Within r²SCAN, ScNiRu$_{2}$B (space group P4/mmm) is found to have a site moments (Ni) of 0.06 μB and a site moments (Ru) of 0.10 μB.
Within r2SCAN+rVV10, BaSrNiRh (space group R3m) is found to have a site moments (Ba) of 0.03 μB, a site moments (Ni) of 0.09 μB and a site moments (Rh) of 0.06 μB.
Within r2SCAN+U, Ag$_{2}$CrF$_{7}$ (space group C2/c) is found to have a site moments (Ag) of -0.32 μB and a site moments (Cr) of 1.70 μB.
K$_{2}$LiPuCl$_{6}$ (space group P2$_{1}$/c) was studied in r2SCAN+U, where its site moments (Pu) equals 4.71 μB.
Within r²SCAN, Zr$_{5}$InGa$_{2}$ (space group I4/mcm) is found to have a site moments (In) of -0.06 μB and a site moments (Ga) of -0.05 μB.
La2Mg4FeCu (space group Amm2) was studied in r²SCAN, where its site moments (Fe) equals 2.64 μB.
Within r²SCAN, kagome Fe$_{3}$Sn$_{2}$ (space group R$\bar{3}$m) is found to have a site moments (Fe) of 2.64 μB. Experiment gives it an ordered moment of 2.02 μB (rhombohedral, for Fe, 4.2 K).
Within r2SCAN+rVV10, C$_{16}$H$_{12}$Cl$_{2}$CoN$_{8}$ (space group P$\bar{1}$) is found to have a site moments (Co) of 2.57 μB.
Co$_{2}$HfGa (space group P4/mmm) was studied in r²SCAN, where its site moments (Co) equals 0.83 μB and its site moments (Hf) equals -0.20 μB.
Rb$_{3}$Ag$_{2}$CrCl$_{9}$ (space group P$\bar{3}$m1) was studied in r2SCAN+U+rVV10, where its site moments (Ag) equals 0.19 μB and its site moments (Cr) equals 2.82 μB.
Zr2CrAl3 (space group P63/mmc) was studied in r²SCAN, where its site moments (Zr) equals -0.38 μB and its site moments (Cr) equals 3.15 μB.
Ti$_{5}$Ta$_{2}$FeCo$_{2}$ (space group P4/mbm) was studied in r²SCAN, where its site moments (Ta) equals 0.03 μB, its site moments (Fe) equals 1.20 μB and its site moments (Co) equals 0.06 μB.
Within r²SCAN, NiAs-type chromium monotelluride is found to have a site moments (Cr) of 3.86 μB and a site moments (Te) of -0.15 μB. In experiments on it, the ordered moment is 2.45 μB (NiAs type, for Cr).
Within r²SCAN, Ni2Pt6Ga (space group P42/mnm) is found to have a site moments (Ni) of 0.92 μB.